Simulation summary

ordered Sn0.5Ge0.5Te (R3m), conduction electrons
functional: r2SCAN + SOC
remark: The undoped crystal's own electrons and holes change the coefficient by 10 μV/K or more up to 10²⁰ per cm³ at 300 K, up to 10²⁰ at 600 K and up to 10²⁰ at 900 K, and the second set's often at heavier doping and lower temperature too. Those values hang on the overlap, and on giving electrons and holes the same relaxation time. r2SCAN can close a real gap. HSE06 gives these bands a gap of 0.05 eV
highest power factor over relaxation time (300 K): 23 ×10¹⁰ W/(m K² s)
highest power factor over relaxation time (600 K): 68 ×10¹⁰ W/(m K² s)
highest power factor over relaxation time (900 K): 110 ×10¹⁰ W/(m K² s)

AgCuAl2Se4 (I-42m), electrons
functional: r2SCAN + SOC
highest power factor over relaxation time (300 K): 1.6 ×10¹⁰ W/(m K² s)
highest power factor over relaxation time (600 K): 4.4 ×10¹⁰ W/(m K² s)
highest power factor over relaxation time (900 K): 7.9 ×10¹⁰ W/(m K² s)

wurtzite-kesterite Cu2ZnSiS4, conduction electrons
functional: HSE06 + SOC
highest power factor over relaxation time (with a coefficient of at least 100 microvolt per K, 300 K): 2.4 ×10¹⁰ W/(m K² s)

orthorhombic Ca2Si, conduction electrons
functional: HSE06 + SOC
highest power factor over relaxation time (with a coefficient of at least 100 microvolt per K, 300 K): 4.0 ×10¹⁰ W/(m K² s)

Sr2Pt3O8 (C2/m), holes
functional: r2SCAN + SOC
remark: The undoped crystal's own electrons and holes change the coefficient by 10 μV/K or more up to 10¹⁸ per cm³ at 900 K, and the second set's often at heavier doping and lower temperature too. Those values hang on the gap, and on giving electrons and holes the same relaxation time. r2SCAN usually makes a gap too narrow. HSE06 gives these bands a gap of 2.90 eV
highest power factor over relaxation time (300 K): 8.8 ×10¹⁰ W/(m K² s)
highest power factor over relaxation time (600 K): 12 ×10¹⁰ W/(m K² s)
highest power factor over relaxation time (900 K): 12 ×10¹⁰ W/(m K² s)

Ba2MgP2 (Ibam), conduction electrons
functional: HSE06 + SOC
highest power factor over relaxation time (300 K): 6.0 ×10¹⁰ W/(m K² s)
highest power factor over relaxation time (600 K): 20 ×10¹⁰ W/(m K² s)
highest power factor over relaxation time (900 K): 37 ×10¹⁰ W/(m K² s)

BaYAuTe2Se (Cmcm), p-type conduction
functional: HSE06 + SOC
highest power factor over relaxation time (300 K): 2.9 ×10¹⁰ W/(m K² s)
highest power factor over relaxation time (600 K): 9.7 ×10¹⁰ W/(m K² s)
highest power factor over relaxation time (900 K): 18 ×10¹⁰ W/(m K² s)

CaHf(BO3)2 (R-3), holes
functional: HSE06 + SOC
highest power factor over relaxation time (300 K): 21 ×10¹⁰ W/(m K² s)
highest power factor over relaxation time (600 K): 33 ×10¹⁰ W/(m K² s)
highest power factor over relaxation time (900 K): 35 ×10¹⁰ W/(m K² s)

MgBeSn2As4 (I-4), conduction electrons
functional: r2SCAN + SOC
remark: The undoped crystal's own electrons and holes change the coefficient by 10 μV/K or more up to 10¹⁸ per cm³ at 900 K, and the second set's often at heavier doping and lower temperature too. Those values hang on the gap, and on giving electrons and holes the same relaxation time. r2SCAN usually makes a gap too narrow. HSE06 gives these bands a gap of 1.20 eV
highest power factor over relaxation time (300 K): 6.9 ×10¹⁰ W/(m K² s)
highest power factor over relaxation time (600 K): 28 ×10¹⁰ W/(m K² s)
highest power factor over relaxation time (900 K): 53 ×10¹⁰ W/(m K² s)

CaMg2WN4 (Pmn21), conduction electrons
functional: r2SCAN + SOC
highest power factor over relaxation time (300 K): 15 ×10¹⁰ W/(m K² s)
highest power factor over relaxation time (600 K): 31 ×10¹⁰ W/(m K² s)
highest power factor over relaxation time (900 K): 37 ×10¹⁰ W/(m K² s)

BiInTe2 (R3m), conduction electrons
functional: HSE06 + SOC
highest power factor over relaxation time (with a coefficient of at least 100 microvolt per K, 600 K): 55 ×10¹⁰ W/(m K² s)

Ca4AsNSe (I4mm), p-type conduction
functional: HSE06 + SOC
highest power factor over relaxation time (with a coefficient of at least 100 microvolt per K, 300 K): 4.8 ×10¹⁰ W/(m K² s)